DFT results

Task: estimate the HSE06 result for antifluorite Mg2C.
Answer: computed least direct gap 2.35 eV, density 2.54 g/cm³ and energy above competing phases 233 meV/atom
Experimentally, it has a density of 2.503 g/cm³ (cubic).

Q: What does HSE06 give for trigonal SnNiTeO6 [P-31c]?
A: The computed least direct gap is 2.32 eV and the computed band gap with spin-orbit coupling is 2.31 eV.

Task: estimate the HSE06 result for monoclinic CuBaCsF6 [C2/m].
Answer: computed least direct gap 3.06 eV

Q: What does r²SCAN give for BaCa4Co2N4 [P4/ncc]?
A: The computed least direct gap is 0.78 eV.

Q: What does HSE06 give for hexagonal PtBaO3 [P63cm]?
A: The computed least direct gap is 3.76 eV.

Task: estimate the HSE06 result for rhombohedral Cd4KP3 [R-3m].
Answer: computed least direct gap 0.62 eV

Q: What does HSE06 give for cubic MoTl2LiF6 [Fm-3m]?
A: The computed least direct gap is 3.46 eV.

Task: estimate the HSE06 result for trigonal Bi2Ge2Se5 [P-3m1].
Answer: computed least direct gap 0.79 eV